According to r²SCAN+rVV10, Y2Ru2I (P63/mmc) (remark: the magnetic order is undecided) has a total magnetic moment per atom of 0.24 μ_B/atom.
At the r²SCAN level, cubic AgAl3 (Pm-3m) (remark: doubtful) shows a mean Fermi speed of 13.88 10⁵ m/s.
According to PBEsol, hexagonal HfTaCu2 (P-6m2) has a wavenumber of the lowest-lying optical phonon at the Brillouin zone centre (negative if imaginary) of 47.80 cm-1.
At the r²SCAN level, orthorhombic VCoPt (Imm2) shows a bulk modulus B_0 of 211 GPa.